| Crystal | Space group | Theory | Result |
|---|---|---|---|
| Y3MnAl3Ga2 | P-62m | MACE-MPA-0 (machine-learned potential) | unit cell volume 182.1 Å³; number of formula units Z 1; volume per atom 20.23 Å³ |
| tetragonal cadmium diphosphide (CdP<sub>2</sub>) | I4<sub>1</sub>22 | AM05 | volume of the conventional unit cell 259.4 Å³; number of formula units Z 4 |
| monoclinic BiSr<sub>2</sub>SbO<sub>2</sub>S<sub>3</sub> | Cm | r²SCAN | unit cell volume (18 atoms) 404.0 Å³ |
| tetragonal B<sub>7</sub>N<sub>6</sub>Sb | I-4m2 | SevenNet-l3i5 (machine-learned potential) | unit cell volume (28 atoms) 204.8 Å³ |
| tetragonal ordered Zr<sub>0.5</sub>Hf<sub>0.5</sub>O<sub>2</sub> | P-4m2 | PW91 | unit cell volume 68.18 Å³; number of atoms in the cell 6 |
| CuHgScTe3 | Cm | GGA-PBEsol | volume of the unit cell 371.1 Å³; number of atoms in the cell 12 |
| Mo3TlTe3 | P63/m | SevenNet-l3i5 (machine-learned potential) | volume of the conventional unit cell (Z = 2) 381.1 Å³ |
| tetragonal AlBiLa<sub>2</sub>O<sub>6</sub> | P4/mmm | LAK | volume of the conventional unit cell (10 atoms) 145.3 Å³ |
| HfTiSi4 | F222 | SevenNet-l3i5 (machine-learned potential) | unit cell volume 362.9 Å³; number of formula units Z 4 |
| hexagonal PdWGe | P-62m | PET-OMat-S (machine-learned potential) | unit cell volume 139.2 Å³; number of formula units Z 3; volume per atom 15.46 Å³ |
| monoclinic SiHTe | C2/m | r2SCAN+rVV10 | cell volume 325.6 Å³; number of atoms in the cell 12 |
| orthorhombic Ni<sub>5</sub>Ti | Cmmm | HSE | unit-cell volume (12 atoms) 132.7 Å³ |
| NiCu2Al | R-3m | vdW-DF-cx | unit cell volume (hexagonal axes, Z = 3) 145.1 Å³ |
| hexagonal GaTi<sub>2</sub> | P-62m | DFT-LDA | volume of the unit cell 93.05 Å³; number of atoms in the cell 6; volume per atom 15.51 Å³ |
| rhombohedral CrNaSe<sub>2</sub> | R-3m | r²SCAN | cell volume (hexagonal axes) 248.8 Å³; number of formula units Z 3 |
| stannite InZn<sub>2</sub>CuSe<sub>4</sub> | - | PET-OMAD-S (machine-learned potential) | unit-cell volume (16 atoms) 371.5 Å³ |
| cubic Al<sub>7</sub>Hf | Fm-3m | HSE | unit-cell volume 540.0 Å³; number of atoms in the cell 32 |
| Pd2TiIn | Fm-3m | MACE-MPA-0 (a learned potential that was trained on PBE), at its own relaxed structure and not DFT's | volume of the conventional unit cell (16 atoms) 270.1 Å³ |
| Ba3Tb2P4S16 | Pbcn | BLYP | unit-cell volume (100 atoms) 2801 Å³ |
| triclinic thallium(I) dichromate (Tl<sub>2</sub>Cr<sub>2</sub>O<sub>7</sub>) | P-1 | r²SCAN | cell volume 369.2 Å³; number of formula units Z 2; volume per atom 16.78 Å³ |
| orthorhombic AuFe<sub>8</sub>B<sub>8</sub> | Pmmn | r²SCAN | volume of the conventional unit cell (68 atoms) 586.8 Å³ |
| rhombohedral K<sub>6</sub>O<sub>2</sub>Br<sub>4</sub> | R-3c | r2SCAN+rVV10 | unit cell volume (hexagonal axes) 2195 Å³; number of formula units Z 6 |
| LiCd2SbI2 | I-4m2 | r2SCAN+rVV10 | unit cell volume 421.9 Å³; number of formula units Z 2 |
| orthorhombic Ga<sub>4</sub>InP<sub>3</sub>As<sub>2</sub> | Imm2 | PET-MAD-S 1.6 (machine-learned potential) | cell volume V 446.0 Å³; number of atoms in the cell 20 |
| EuIr2As2 | P4/nmm | r²SCAN | conventional cell volume 183.3 Å³; number of atoms in the cell 10 |
| monoclinic Rb<sub>4</sub>HCl<sub>2</sub>Br | P2/m | HSE | volume of the conventional unit cell 293.8 Å³; number of formula units Z 1; volume per atom 36.73 Å³ |
| La6TeO12 | R-3 | r²SCAN | volume of the conventional unit cell (hexagonal axes, 57 atoms) 921.7 Å³ |
| cubic Al<sub>3</sub>Fe<sub>5</sub> | Im-3m | OFR2 | volume of the unit cell (16 atoms) 178.3 Å³ |
| ZnHg3SSeTe2 | Fmm2 | r²SCAN | unit cell volume 1902 Å³; number of atoms in the cell 64 |
| Cu2ZnSnSe4 | I-42m | SCAN | unit-cell volume (16 atoms) 367.0 Å³ |
| Ni3Sb | I4/mmm | r²SCAN | unit cell volume 100.5 Å³; number of formula units Z 2 |
| NbIr2 | Fd-3m | PET-OMat-S (machine-learned potential) | unit cell volume 390.3 Å³; number of formula units Z 8 |